Calculations on Zr2Cr4Fe3C3 [C2/c] with r²SCAN yield an average Zr Bader charge of 1.71 e, an average Cr Bader charge of 0.78 e, an average Fe Bader charge of -0.54 e and an average C Bader charge of -1.64 e.